First-principles data

WSeS (P-3m1), F on S's site, in the growth that favours it most by r²SCAN+rVV10 with HSE06 band edges → formation energy for EF in the middle of the band gap 1.96 eV
barium platinum gallium germanide Ba2Pt6GaGe (R-3m) by r2SCAN → bulk modulus B0 113 GPa
Ca-Pd-In compound Ca8PdIn2 (C2/m) by r2SCAN → Ca–Pd nearest-neighbor distance 2.97 angstrom, Ca–In nearest-neighbor distance 3.22 angstrom
La-Fe-Al compound La2Fe2Al (Cmmm) by r2SCAN → principal component of the electric field gradient at the lanthanum site -10.8 ×10²¹ V/m², (Vxx − Vyy)/Vzz at the La site 0.24, absolute value of the nuclear quadrupole coupling constant of lanthanum 53.8 MHz, highest-frequency La NQR line 11.5 MHz, principal component of the electric field gradient at the iron site 3.92 ×10²¹ V/m², (Vxx − Vyy)/Vzz at the Fe site 0.69
Au2CuAsSe4 (I-42m) by r2SCAN → average DOS within approximately ±0.4 eV of the Fermi level 0.468 states/eV per atom, maximum phonon frequency at Γ (simulation cell) 206.6 cm⁻¹
potassium silver arsenide K2AgAs (Cmcm), at 300 kelvin by r²SCAN+rVV10 → cubic anharmonic force as a percentage of the harmonic force at classical thermal displacements 25, percent 4-phonon contribution to τ⁻¹ of heat-carrying phonons 11, percentage of lattice thermal conductivity from wave-like tunnelling 8
ordered Mg0.5Zn0.5Te0.25S0.75 (Cm) by PBEsol → effective mass of electrons 0.19 m₀
Pt2InSn (Pmmn) by r2SCAN → colour parameter L* 80, a* 5, b* 10, C* 11
Co-Ni-Zn compound CoNi3Zn (P2_1/m) by r2SCAN → saturation magnetic polarisation Js 0.69 T, DOS spin polarization at EF -61 %
crystalline NbTaN2 gate electrode on a-ZrO2 by r²SCAN with HSE06 band edges (remark: a learned potential made the glass; doubtful) → Schottky barrier to the valence band 3.229 eV
K2GeP2 (Ibam) by r²SCAN + spin-orbit coupling → valence-band spin splitting 0.00 meV, valence-band linear Rashba/Dresselhaus spin-splitting coefficient 0.00 eV Å, spin splitting of the conduction band 0.00 meV, spin-splitting strength α in the conduction band 0.00 eV Å
rock salt ScP by r2SCAN → real dielectric function ε1(633 nm) 7.9, imaginary part of the dielectric constant at a wavelength of 633 nm 14
ordered Sc3SbTe0.5Se1.5 (C2/m) by r2SCAN → interband imaginary permittivity ε″ at 0.5 eV 31, interband imaginary permittivity ε″ at 0.75 eV 16, interband imaginary permittivity ε″ at 1 eV 14, interband imaginary permittivity ε″ at 1.25 eV 10, interband imaginary permittivity ε″ at 1.5 eV 9.3, interband imaginary permittivity ε″ at 2 eV 7.3
lanthanum aluminum silicide La2AlSi2 (Immm), constrained to the La2InSi2 lattice by r2SCAN → avg. NN distance rNN 2.855 angstrom, ⟨dNN⟩ (Al site, 4-fold coordination) 2.866 angstrom
CdCN2 (R-3m), cobalt dopant on a cadmium site, atomic chemical potentials pinned by the products of host decomposition by r²SCAN with HSE06 band edges → ΔEf(q = -1) with the Fermi energy at the VBM 3.57 eV
Fm-3m BaO(100) on F-43m InSb(110) by r²SCAN+rVV10 with HSE06 band edges → valence-band offset (BaO minus InSb) -1.83 eV, conduction-band offset (BaO minus InSb) 1.31 eV
V4Si2C (Pbam) by r2SCAN → C_abs/V of a small sphere in water (400–700 nm) 13 μm²/μm³, C_abs/V of a small sphere in water (700–1350 nm) 4.5 μm²/μm³
Zr2HfCN2 (I4/mmm), oxygen dopant on a carbon site, site fraction 1/5 by rev-vdW-DF2 → average DOS within approximately ±0.4 eV of the Fermi level 0.307 states/eV per atom
actinium iron cobalt boride AcFeCoB2 (I-4m2) by r2SCAN → calculated VBM–CBM gap 0.0 eV
ordered CdTe0.25Se0.5S0.25 (I-42m) by r²SCAN+rVV10 → root mean square atomic displacement (Cd, ∥ c, 298 K) 0.146 angstrom, rms displacement of Cd perpendicular to c at 298 K 0.147 angstrom, root mean square atomic displacement (Te, ∥ c, 298 K) 0.132 angstrom, rms displacement of Te perpendicular to c at 298 K 0.128 angstrom, root mean square atomic displacement (Se, ∥ c, 298 K) 0.128 angstrom, rms displacement of Se perpendicular to c at 298 K 0.127 angstrom
nickel indium selenide Ni2InSe3 (P-3m1) by r2SCAN → PDOS(EF) of nickel 3d orbitals per eV per atom of Ni 0.35, PDOS(EF) of indium 5s orbitals per eV per atom of In 0.16, PDOS(EF) of indium 5p orbitals per eV per atom of In 0.17, PDOS(EF) of selenium 4p orbitals per eV per atom of Se 0.23
vertical MoSeTe/GaS heterostructure of monolayers by r²SCAN+rVV10 → Eb 14.50 meV/Å², van der Waals gap 3.762 angstrom, dipole-induced potential step at the interface 0.005 eV
W-V compound W3V (Cmcm) by PBEsol → lowest zone-center optical phonon frequency (negative if imaginary) 124.6 cm⁻¹, electron-phonon coupling parameter 0.181, electronic mean free path ℓ at 300 K 22.81 nm
Ni2V2O7 (C2/m) by r²SCAN+U → elastic tensor component C11 198 GPa, elastic tensor component C12 98.2 GPa, elastic tensor component C13 113 GPa, elastic tensor component C22 171 GPa, elastic tensor component C23 111 GPa, elastic tensor component C33 213 GPa